Computed values

Formula; Space group; Case; Functional; Result
tetragonal calcium magnesium platinum phosphide Ca2MgPt7P3; I-4m2; -; r2SCAN; bulk modulus K 161 GPa
monoclinic hafnium molybdenum tantalum oxide HfMoTa2O8; P2/m; (2,2) superlattice; r2SCAN+D3(BJ); electronic density of states near the Fermi level (within about 0.4 eV) 0.203 states/eV per atom
orthorhombic Mg2CdTeSe2; Cmc2_1; -; r2SCAN+rVV10; "electron density-of-states effective mass 0.19 m₀; CB effective density of states at 300 K 2.1e+18 cm^-3; energy of the next conduction band above the lowest one 0.75 eV; hole mass 1.4 m₀; m*_DOS,h 1.6 m₀; effective density of states in the valence band at 300 K 5.2e+19 cm^-3"
monoclinic K3Sb2(NO3)2F7; C2/m; -; r2SCAN; "principal component of the electric field gradient at the antimony site -36.2 ×10²¹ V/m²; Sb-site field-gradient asymmetry parameter 0.12; magnitude of e²qQ/h at the Sb site 475 MHz; max. NQR freq. (Sb) 142 MHz; principal component of the electric field gradient at the nitrogen site 0.22 ×10²¹ V/m²; N-site field-gradient asymmetry parameter 0.64"